{"formula": "AlCu8", "sg": "I4/mmm", "xc": "r2SCAN", "remark": "metallic, and in good metals electrons carry most of the heat", "Pugh ratio (K/G)": 2.83, "longitudinal sound velocity vL [km s⁻¹]": 5.25, "shear sound velocity [km s⁻¹]": 2.57, "average sound velocity [km s⁻¹]": 2.89, "θD [K]": 379, "κph,min [W m-1 K-1]": 1.1}
{"formula": "YLaS2F2", "sg": "P4mm", "xc": "r2SCAN", "Pugh ratio (K/G)": 2.09, "longitudinal sound velocity vL [km s⁻¹]": 5.78, "shear sound velocity [km s⁻¹]": 3.13, "average sound velocity [km s⁻¹]": 3.49, "θD [K]": 398, "κph,min [W m-1 K-1]": 0.99}
{"formula": "InGeS3", "sg": "P-31m", "xc": "r2SCAN+rVV10", "Pugh ratio (K/G)": 1.84, "longitudinal sound velocity vL [km s⁻¹]": 3.81, "shear sound velocity [km s⁻¹]": 2.14, "average sound velocity [km s⁻¹]": 2.38, "θD [K]": 251, "κph,min [W m-1 K-1]": 0.56}
{"formula": "SnIrYb", "sg": "P-62m", "xc": "r2SCAN", "remark": "metallic, and in good metals electrons carry most of the heat", "Pugh ratio (K/G)": 3.09, "longitudinal sound velocity vL [km s⁻¹]": 3.60, "shear sound velocity [km s⁻¹]": 1.71, "average sound velocity [km s⁻¹]": 1.93, "θD [K]": 208, "κph,min [W m-1 K-1]": 0.52}
{"formula": "ZnMo2O7", "sg": "P21", "xc": "r2SCAN", "Pugh ratio (K/G)": 0.76, "longitudinal sound velocity vL [km s⁻¹]": 2.18, "shear sound velocity [km s⁻¹]": 1.51, "average sound velocity [km s⁻¹]": 1.64, "θD [K]": 198, "κph,min [W m-1 K-1]": 0.48}
{"formula": "Sr3Ga3NbSi2O14", "sg": "P321", "xc": "r2SCAN", "Pugh ratio (K/G)": 2.08, "longitudinal sound velocity vL [km s⁻¹]": 6.07, "shear sound velocity [km s⁻¹]": 3.29, "average sound velocity [km s⁻¹]": 3.67, "θD [K]": 462, "κph,min [W m-1 K-1]": 1.3}
{"formula": "Ti3CSe3", "sg": "P2_1/m", "xc": "r2SCAN", "remark": "metallic, and in good metals electrons carry most of the heat", "Pugh ratio (K/G)": 1.21, "longitudinal sound velocity vL [km s⁻¹]": 4.99, "shear sound velocity [km s⁻¹]": 3.12, "average sound velocity [km s⁻¹]": 3.44, "θD [K]": 398, "κph,min [W m-1 K-1]": 0.94}
{"formula": "sodium iron arsenide", "sg": "P4/nmm", "xc": "r2SCAN", "Pugh ratio (K/G)": 1.51, "longitudinal sound velocity vL [km s⁻¹]": 4.43, "shear sound velocity [km s⁻¹]": 2.63, "average sound velocity [km s⁻¹]": 2.91, "θD [K]": 325, "κph,min [W m-1 K-1]": 0.76}
{"formula": "Pt3CoLa2As4", "sg": "P-4m2", "xc": "r2SCAN", "remark": "metallic, and in good metals electrons carry most of the heat", "Pugh ratio (K/G)": 2.56, "longitudinal sound velocity vL [km s⁻¹]": 4.30, "shear sound velocity [km s⁻¹]": 2.18, "average sound velocity [km s⁻¹]": 2.44, "θD [K]": 271, "κph,min [W m-1 K-1]": 0.67}
{"formula": "Cr3SnS8", "sg": "R-3m", "xc": "r2SCAN", "remark": "metallic, and in good metals electrons carry most of the heat", "Pugh ratio (K/G)": 1.93, "longitudinal sound velocity vL [km s⁻¹]": 4.47, "shear sound velocity [km s⁻¹]": 2.48, "average sound velocity [km s⁻¹]": 2.76, "θD [K]": 303, "κph,min [W m-1 K-1]": 0.71}
{"formula": "PdNiSr2As4", "sg": "Amm2", "xc": "r2SCAN", "remark": "metallic, and in good metals electrons carry most of the heat", "Pugh ratio (K/G)": 2.38, "longitudinal sound velocity vL [km s⁻¹]": 4.37, "shear sound velocity [km s⁻¹]": 2.27, "average sound velocity [km s⁻¹]": 2.54, "θD [K]": 274, "κph,min [W m-1 K-1]": 0.65}
{"formula": "LaIr4Zn", "sg": "P-6m2", "xc": "r2SCAN", "remark": "metallic, and in good metals electrons carry most of the heat", "Pugh ratio (K/G)": 2.43, "longitudinal sound velocity vL [km s⁻¹]": 4.63, "shear sound velocity [km s⁻¹]": 2.38, "average sound velocity [km s⁻¹]": 2.67, "θD [K]": 306, "κph,min [W m-1 K-1]": 0.77}